With r2SCAN+rVV10, we obtain for K$_{3}$La$_{3}$SnS$_{8}$ [R$\bar{3}$m, no. 166] a ⟨V$_{Bader}$⟩(K) of 21.7 Å3, a ⟨V$_{Bader}$⟩(La) of 21.6 Å3, a ⟨V$_{Bader}$⟩(Sn) of 15.4 Å3 and a ⟨V$_{Bader}$⟩(S) of 34.9 Å3.
Calculations on Pt$_{3}$Au$_{2}$Cu [P$\bar{3}$m1, no. 164] with SevenNet-l3i5 (machine-learned potential) yield an average volume per atom of 15.9 Å³/atom.